Calculated properties

We ran HSE06 with spin–orbit coupling on p-type transport in orthorhombic BaYCuSe3 (space group Cmcm) and found that its thermopower at 600 K for a doping level of 1e+18 cm⁻³ is 562 uV/K, its thermopower at 600 K for a doping level of 1e+19 cm⁻³ is 368 uV/K, its thermopower at 600 K for a doping level of 1e+20 cm⁻³ is 195 uV/K and its thermopower at 600 K for a doping level of 1e+21 cm⁻³ is 66 uV/K.

When orthorhombic LiLa4PdO8 (space group Cmmm) is calculated with r²SCAN, the cell volume per atom is 15 Å^3/atom.